r²SCAN+U predicts that orthorhombic Mn2TaO5 (Cmcm) (remark: has imaginary modes) has a softest phonon mode frequency (negative if unstable) of -289 1/cm.
r²SCAN+rVV10 gives CaGeN2(110) grown on RbTmO2(0001), lattice match 2 an ideal work of separation of 0.185 J m⁻², a closest atomic contact across the interface of 3.26 Å and an interfacial dipole shift of 0.844 eV.
PBEsol+DMFT at 600 K with J = 0.2 eV and a fixed double counting, paramagnetic gives K9Ti9SbTe17 (P3m1) (j: 0.2, double counting: fixed, kelvin: 600) a DMFT-calculated electronic gap of the paramagnet of 0.0 eV, a DMFT mass renormalization of 1.70, a coefficient of the T-linear electronic heat capacity per formula unit in DMFT of 181.0 mJ/(mol K²), a largest long-lived local moment along one axis in paramagnetic DMFT of 0.60 μ_B and a largest DMFT instantaneous on-site magnetic moment (z component) of 1.53 μ_B.
r²SCAN + spin-orbit coupling gives electrons in rock-salt cadmium monosulfide (remark: The undoped crystal's own electrons and holes change the coefficient by 10 μV/K or more up to 10¹⁸ per cm³ at 600 K and up to 10¹⁹ at 900 K, and the second set's often at heavier doping and lower temperature too. Those values hang on the gap, and on giving electrons and holes the same relaxation time. r2SCAN usually makes a gap too narrow. HSE06 gives these bands a gap of 1.23 eV) a peak τ-scaled power factor σS²/τ at room temperature of 6.5 ×10¹⁰ W/(m K² s), a peak τ-scaled power factor σS²/τ at 600 K of 18 ×10¹⁰ W/(m K² s) and a peak τ-scaled power factor σS²/τ at 900 K of 32 ×10¹⁰ W/(m K² s).
r²SCAN+SOC gives silicon-site tin (Sn_Si) (site 1 of 2) in rhombohedral La2PtAl6Si4 (R-3m) (1/16 substitution) (remark: doubtful: it includes the strain energy of another functional's geometry) an energy of substitution of 0.56 eV.
hybrid DFT (HSE06) gives monoclinic CaCuVO4F (C2/c) a calculated bandgap energy of 4.04 eV.
r²SCAN + spin-orbit coupling gives electrons in tetragonal In2AlSb3 (I-4m2) (remark: The undoped crystal's own electrons and holes change the coefficient by 10 μV/K or more up to 10¹⁸ per cm³ at 900 K, and the second set's often at heavier doping and lower temperature too. Those values hang on the gap, and on giving electrons and holes the same relaxation time. r2SCAN usually makes a gap too narrow. HSE06 gives these bands a gap of 0.70 eV) a max. power factor/τ (Seebeck magnitude ≥ 100 μV/K, T = 300 K) of 13 ×10¹⁰ W/(m K² s).
PET-OMAD-S (machine-learned potential) predicts that orthorhombic Ga6PAs5 (C222) has a softest optical mode frequency at q = 0 (negative if unstable) of 67.49 1/cm, an average κL at room temperature of 23.33 W/(m K) and an average κL at room temperature (isotopically pure) of 23.63 W/(m K).
DFT (r2SCAN) predicts that monoclinic Sr6AgAu2N (P21/c) has an EFG Vzz (Ag) of -1.43 ×10²¹ V/m², an EFG Vzz (N) of 1.05 ×10²¹ V/m², a ηQ(N) of 0.55, an absolute value of eQV_zz/h at the nitrogen nucleus of 0.520 MHz and a highest-frequency N NQR line of 0.462 MHz.
CHGNet 0.3.0 (machine-learned potential) predicts that rhombohedral MgHg4S4Se (R3m) (remark: without LO-TO splitting) has a highest Γ-point phonon frequency of 303 1/cm.
DFT (r2SCAN) gives monoclinic V2NiGe (P21/m) a bulk modulus B0 of 164 GPa.
r²SCAN+DMFT at 600 K with U = 7 eV and a fixed double counting, paramagnetic gives orthorhombic MnFeB3 (Cmcm) (u: 7.0, double counting: fixed, bands: r2scan, kelvin: 600) a DMFT-calculated electronic gap of the paramagnet of 0.0 eV and a largest DMFT instantaneous on-site magnetic moment (z component) of 2.246 μ_B.